- monoclinic Cu2CoSiO5 in C2/m: PBEsol (remark: other calculations of this phase find no net moment) magnetic moment per formula unit 2.90 μB
- triclinic NiCo3F8 in P1: r²SCAN+U magnetic moment per formula unit 0.00 μB
- Mg2VI6 in P-31m: DSH (remark: other calculations of this phase find no net moment) magnetic moment per formula unit 3.00 μB
- orthorhombic Sm6Mn3Sb4O6 in Immm: r²SCAN (remark: 4f moments left out) magnetic moment per formula unit 0.00 μB
- tetragonal TiNiAs in P4/nmm: r²SCAN magnetic moment per formula unit 0.00 μB
- orthorhombic ThMn2GeC in Cmcm: r²SCAN magnetic moment per formula unit 0.00 μB
- Tl2PtAs2S6 in P-3: rev-vdW-DF2 magnetic moment per formula unit 0.00 μB
- monoclinic VSn2O6 in C2/m: PBEsol magnetic moment per formula unit 1.00 μB
- orthorhombic HfNbB2 in Amm2: r²SCAN+rVV10 magnetic moment per formula unit 0.00 μB
- tetragonal CaGeN2 in I-42d: r²SCAN+rVV10 magnetic moment per formula unit 0.00 μB
- cubic Sr2PI in Fd-3m: HSEsol magnetic moment per formula unit 0.00 μB
- hexagonal Y3Pt5 in P-62m: r²SCAN magnetic moment per formula unit 0.00 μB
- monoclinic Sr4MnO5 in C2/m: r²SCAN+U magnetic moment per formula unit 0.00 μB
- cubic LuHg2F7 in Fd-3m: r²SCAN magnetic moment per formula unit 0.00 μB
- rutile MoO2: optB86b-vdW magnetic moment per formula unit 1.83 μB
- YNi6Zn6 in Immm: revTPSS magnetic moment per formula unit 0.00 μB